DFT results

We ran r2SCAN+rVV10 shifted to the HSE06 gap on W₃MoSe₂S₆ [No. 187] and found that its calculated absorption onset relative to the band gap is 0.91 eV. When MgInGa4S8 [F-43m] (-3% uniaxial strain along [111]) is calculated with CHGNet 0.3.0 (machine-learned potential), the ΔE vs. the undeformed cell is 2.890 meV/atom and the longitudinal stress in uniaxial tension (+) or compression (−) is -1.405 GPa. We ran r2SCAN on the (001) surface of Ba2Pd(AsO4)2 [C2/m] (ending in O over O and Ba, from the bulk band edges) and found that its E_vac − E_VBM is 5.52 eV. When free holes in GeF₂ (germanium(II) fluoride) [No. 62] is calculated with r2SCAN with spin–orbit coupling, the absolute Seebeck coefficient S(T = 900 K) at doping level N = 1e+18 cm⁻³ is 875 uV/K, the absolute Seebeck coefficient S(T = 900 K) at doping level N = 1e+19 cm⁻³ is 676 uV/K, the absolute Seebeck coefficient S(T = 900 K) at doping level N = 1e+20 cm⁻³ is 478 uV/K and the absolute Seebeck coefficient S(T = 900 K) at doping level N = 1e+21 cm⁻³ is 279 uV/K. When Pb₂ZrTiO₆ (lead zirconate titanate 50/50) [No. 99] is calculated with r2SCAN, the highest frozen-ion linear electro-optic coefficient is 1.62 pm/V. We ran r2SCAN on Li₆Sr₃Ta₂O₁₁ [No. 51] and found that its modulus of rigidity is 58.6 GPa, its E is 148 GPa, its Poisson's ratio (μ) is 0.26, its density ρ is 5.47 g/cm³, its bulk modulus (K) is 102 GPa and its universal anisotropy factor AU is 0.11. When Tl₂O₃ (dithallium trioxide) [No. 206] is calculated with r2SCAN+D4, the E_f is -0.83 eV atom⁻¹. When Tl2O3 (Ia-3) is measured, the formation enthalpy is -390.6 kJ/mol, or -0.8097 eV/atom (298 K). When Ni(001)/Mo₂N(001) is calculated with r2SCAN+rVV10, the interfacial spacing d is 2.02 Å. We ran PBEsol on InNbF₆ [No. 225] and found that its low-frequency dielectric constant is 8.6. When Li₂WOF₅ [No. 8] is calculated with PBEsol, the DOS near EF (about ±0.2 eV) is 0.584 states/eV per atom, the Voigt–Reuss–Hill shear modulus is 35.62 GPa, the E_VRH is 89.27 GPa, the Poisson's ratio (Hill) is 0.253, the polycrystalline P-wave velocity is 4.491 km s⁻¹ and the polycrystalline transverse sound velocity is 2.582 km s⁻¹. We ran r2SCAN on Mg₅Ag₄Bi [No. 123] and found that its first-neighbor distance r(Mg–Ag) is 2.86 Å and its first-neighbor distance r(Mg–Bi) is 3.33 Å. When Sr₄Mg₃ [No. 139] is calculated with r2SCAN, the C_abs/V of a small sphere in water (400–700 nm) is 45 μm²/μm³ and the C_abs/V of a small sphere in water (700–1350 nm) is 5.8 μm²/μm³. We ran G0W0 with spin-orbit coupling on HfNbONS2 [P21] and found that its calculated electronic band gap is 2.41 eV. When YSc₂AlO [No. 123] is calculated with r2SCAN, the Vzz at the Al nucleus is 0.76 ×10²¹ V/m², the Al quadrupolar asymmetry parameter ηQ is 0.00, the abs(CQ) for Al is 2.70 MHz, the highest-frequency Al NQR line is 0.809 MHz, the Vzz at the O nucleus is -0.50 ×10²¹ V/m² and the O quadrupolar asymmetry parameter ηQ is 0.00. When arsenopyrite-type rhodium diantimonide is calculated with HSE06 with spin–orbit coupling, the Seebeck coefficient S of the undoped material at room temperature along the principal axis of lowest conductivity is 240 uV/K, the Seebeck coefficient S of the undoped material at 600 K along the principal axis of lowest conductivity is 152 uV/K and the Seebeck coefficient S of the undoped material at 900 K along the principal axis of lowest conductivity is 123 uV/K. We ran r2SCAN+rVV10 on cubic Cu(100)/cubic ScS(100) and found that its work of separation per unit area is 1.63 J/m^2, its shortest distance across the interface is 2.40 Å and its work function difference (Cu minus ScS) is 1.86 eV. We ran HSE06 on Ba₂ZnAs₂ [No. 72] and found that its E_f is -1.10 eV atom⁻¹. When Nb₂V₄N₃ [No. 5] is calculated with r2SCAN+rVV10 (remark: doubtful: it includes the strain energy of another functional's geometry), the excess enthalpy over a mechanical mixture of P3̄1m Nb₂N and P3̄1m V₂N is 61.58 meV/atom. We ran r2SCAN on Mo (molybdenum) [No. 229] (evaluated at temperature T = 300 K) and found that its median MFP of heat-carrying phonons is 100 nm, its median group velocity vg of the heat carriers is 3.0 km s⁻¹ and its thermal-conductivity-weighted median phonon lifetime is 26 ps. We ran r2SCAN with HSE06 band edges on a Liᵢ center in Ta₃N₅ (tritantalum pentanitride) [No. 63] (host decomposition products as atomic reservoirs) and found that its defect formation energy at mid-gap is -0.21 eV. We ran r2SCAN on NbTcSi [No. 189] and found that its ⟨q_Bader⟩(Nb) is 1.16 e, its ⟨q_Bader⟩(Tc) is -0.57 e and its ⟨q_Bader⟩(Si) is -0.59 e. We ran r2SCAN on Y₄RuRh [No. 15] and found that its unscreened Drude plasma frequency ħω_p is 2.13 eV, its smallest principal value of unscreened ħω_p is 1.58 eV, its lowest plasmon frequency is 11.86 eV, its αs (opaque sample) is 46 %, its daylight transmission at 10 nm thickness is 26 % and its hyperbolic spectral bandwidth Δ(ħω) is 0.00 eV. We ran r2SCAN with HSE06 band edges on a V_Ta center in Zn₂TaN₃ [No. 36] (host decomposition products as atomic reservoirs) (remark: further charges may be stable) and found that its charge-state +1 formation energy (EF at the VB maximum) is 3.30 eV, its charge-state 0 formation energy (EF at the VB maximum) is 5.61 eV, its charge-state -1 formation energy (EF at the VB maximum) is 8.16 eV, its charge-state -2 formation energy (EF at the VB maximum) is 11.06 eV, its charge-state -3 formation energy (EF at the VB maximum) is 13.50 eV and its charge-state -4 formation energy (EF at the VB maximum) is 16.94 eV. When C₁₆H₂₈Cl₆MnN₄ [No. 2] is calculated with r2SCAN+rVV10, the effective density of states in the valence band at room temperature is 5.4e+20 cm⁻³, the ΔE to next VB (same spin) is 0.22 eV and the energy distance to the opposite-spin VBM is 1.47 eV.